Calculated properties

SrAgP2O7 (space group P21/c) by r2SCAN shifted to the HSE06 gap -> long-wavelength refractive index 1.81, electronic dielectric constant 3.27, RI at 589 nm 1.94, birefringence Δn at long wavelengths 0.181, Δn at 589 nm 0.311, direct absorption edge (α = 1 μm⁻¹) 2.40 eV
orthorhombic Na2MnN2 (space group Ibam) by r2SCAN shifted to the HSE06 gap -> long-wavelength refractive index 2.33, electronic dielectric constant 5.41, RI at 589 nm 2.52, birefringence Δn at long wavelengths 0.784, Δn at 589 nm 0.929, direct absorption edge (α = 1 μm⁻¹) 2.63 eV
monoclinic C10H9N (space group P2_1/c) by r2SCAN+rVV10 shifted to the HSE06 gap -> long-wavelength refractive index 1.87, electronic dielectric constant 3.50, RI at 589 nm 1.95, birefringence Δn at long wavelengths 0.512, Δn at 589 nm 0.600, Abbe coefficient 15
UO2(C2O4)·3H2O (space group P21/c) by r2SCAN+rVV10 shifted to the HSE06 gap -> long-wavelength refractive index 1.61, electronic dielectric constant 2.58, RI at 589 nm 1.63, birefringence Δn at long wavelengths 0.120, Δn at 589 nm 0.135, Abbe coefficient 36
monoclinic CaCrP2O7 (space group P2_1/c) by r2SCAN+U shifted to the HSE06 gap -> long-wavelength refractive index 1.65, electronic dielectric constant 2.72, RI at 589 nm 1.66, birefringence Δn at long wavelengths 0.019, Δn at 589 nm 0.020, Abbe coefficient 71
tetragonal K4TlI5 (space group I4/m) by r2SCAN+rVV10 shifted to the HSE06 gap -> long-wavelength refractive index 1.86, electronic dielectric constant 3.45, RI at 589 nm 1.92, birefringence Δn at long wavelengths 0.024, Δn at 589 nm 0.038, Abbe coefficient 18
cubic TaCu3Po4 (space group P-43m) by r2SCAN shifted to the HSE06 gap + spin-orbit coupling -> long-wavelength refractive index 3.25, electronic dielectric constant 10.6, RI at 589 nm 4.51, direct absorption edge (α = 1 μm⁻¹) 1.65 eV, calculated absorption edge offset above Eg 0.57 eV, direct absorption edge (α = 10 μm⁻¹) 2.04 eV
triclinic Li6Zr6HCl18 (space group P1) by r2SCAN shifted to the HSE06 gap -> long-wavelength refractive index 2.23, electronic dielectric constant 4.98, RI at 589 nm 2.09, birefringence Δn at long wavelengths 0.036, Δn at 589 nm 0.167, direct absorption edge (α = 1 μm⁻¹) 1.06 eV
tetragonal Cs3NiH5 (space group P4/mbm) by r2SCAN shifted to the HSE06 gap -> long-wavelength refractive index 1.76, electronic dielectric constant 3.11, RI at 589 nm 1.83, birefringence Δn at long wavelengths 0.009, Δn at 589 nm 0.004, Abbe coefficient 15
monoclinic Cr3(PO4)2 (space group P2_1/c) by r2SCAN+U shifted to the HSE06 gap -> long-wavelength refractive index 1.74, electronic dielectric constant 3.02, RI at 589 nm 1.76, birefringence Δn at long wavelengths 0.044, Δn at 589 nm 0.047, Abbe coefficient 45
monoclinic YAgSe2 (space group Cm) by r2SCAN shifted to the HSE06 gap -> long-wavelength refractive index 2.75, electronic dielectric constant 7.57, RI at 589 nm 3.06, birefringence Δn at long wavelengths 0.144, Δn at 589 nm 0.193, direct absorption edge (α = 1 μm⁻¹) 2.51 eV
monoclinic Rb3PdF6 (space group P2_1/c) by r2SCAN shifted to the HSE06 gap -> long-wavelength refractive index 1.53, electronic dielectric constant 2.35, RI at 589 nm 1.55, birefringence Δn at long wavelengths 0.010, Δn at 589 nm 0.003, Abbe coefficient 33
Cs2Ag2HfTe4 (space group C222) by r2SCAN+rVV10 shifted to the HSE06 gap -> long-wavelength refractive index 2.45, electronic dielectric constant 6.02, RI at 589 nm 2.70, birefringence Δn at long wavelengths 0.024, Δn at 589 nm 0.030, direct absorption edge (α = 1 μm⁻¹) 2.70 eV
monoclinic Cs3La2DyS6 (space group C2/m) by r2SCAN+rVV10 shifted to the HSE06 gap -> long-wavelength refractive index 2.15, electronic dielectric constant 4.62, RI at 589 nm 2.25, birefringence Δn at long wavelengths 0.071, Δn at 589 nm 0.088, Abbe coefficient 15
monoclinic Pr2Ta2O7Cl2 (space group C2/m) by r2SCAN shifted to the HSE06 gap -> long-wavelength refractive index 2.08, electronic dielectric constant 4.31, RI at 589 nm 2.12, birefringence Δn at long wavelengths 0.027, Δn at 589 nm 0.034, Abbe coefficient 35
tetragonal K3Zn2HF6 (space group I4/mmm) by r2SCAN shifted to the HSE06 gap -> long-wavelength refractive index 1.50, electronic dielectric constant 2.26, RI at 589 nm 1.52, birefringence Δn at long wavelengths 0.040, Δn at 589 nm 0.045, Abbe coefficient 63
triclinic S2BrCl (space group P1) by r2SCAN+rVV10 shifted to the HSE06 gap -> long-wavelength refractive index 2.10, electronic dielectric constant 4.43, RI at 589 nm 2.25, birefringence Δn at long wavelengths 0.440, Δn at 589 nm 0.563, Abbe coefficient 8.6
rhombohedral K2MnW3O12 (space group R-3m) by r2SCAN+U shifted to the HSE06 gap -> long-wavelength refractive index 2.21, electronic dielectric constant 4.90, RI at 589 nm 2.34, birefringence Δn at long wavelengths 0.143, Δn at 589 nm 0.172, Abbe coefficient 12
CsRb2Ga3F12 (space group R-3m) by r2SCAN shifted to the HSE06 gap -> long-wavelength refractive index 1.44, electronic dielectric constant 2.08, RI at 589 nm 1.45, birefringence Δn at long wavelengths 0.014, Δn at 589 nm 0.015, Abbe coefficient 96
tetragonal PrGdCu2O2S2 (space group P4mm) by r2SCAN shifted to the HSE06 gap -> long-wavelength refractive index 2.51, electronic dielectric constant 6.28, RI at 589 nm 2.65, birefringence Δn at long wavelengths 0.109, Δn at 589 nm 0.146, Abbe coefficient 12
Cs2PaU2S6 (space group C2/m) by r2SCAN+rVV10 shifted to the HSE06 gap -> long-wavelength refractive index 2.96, electronic dielectric constant 8.76, RI at 589 nm 1.98, birefringence Δn at long wavelengths 1.137, Δn at 589 nm 0.401, direct absorption edge (α = 1 μm⁻¹) 0.86 eV
orthorhombic Zn2MnBr6 (space group Ibam) by r2SCAN+U+rVV10 shifted to the HSE06 gap -> long-wavelength refractive index 1.84, electronic dielectric constant 3.39, RI at 589 nm 1.88, birefringence Δn at long wavelengths 0.039, Δn at 589 nm 0.041, Abbe coefficient 29
monoclinic TlHSeO4 (space group P2_1/m) by r2SCAN shifted to the HSE06 gap -> long-wavelength refractive index 1.82, electronic dielectric constant 3.31, RI at 589 nm 1.85, birefringence Δn at long wavelengths 0.104, Δn at 589 nm 0.109, Abbe coefficient 34
tetragonal BiCuOSe (space group P4/nmm) by r2SCAN shifted to the HSE06 gap + spin-orbit coupling -> long-wavelength refractive index 3.68, electronic dielectric constant 13.5, RI at 589 nm 3.69, birefringence Δn at long wavelengths 0.224, Δn at 589 nm 0.338, direct absorption edge (α = 1 μm⁻¹) 0.91 eV
orthorhombic Na2PbZnF8 (space group Cmmm) by r2SCAN shifted to the HSE06 gap -> long-wavelength refractive index 1.47, electronic dielectric constant 2.17, RI at 589 nm 1.49, birefringence Δn at long wavelengths 0.059, Δn at 589 nm 0.065, Abbe coefficient 46
tetragonal Ba2Ca2BiAsO (space group I4mm) by r2SCAN+rVV10 shifted to the HSE06 gap -> long-wavelength refractive index 2.86, electronic dielectric constant 8.19, RI at 589 nm 3.13, birefringence Δn at long wavelengths 0.223, Δn at 589 nm 0.067, direct absorption edge (α = 1 μm⁻¹) 0.91 eV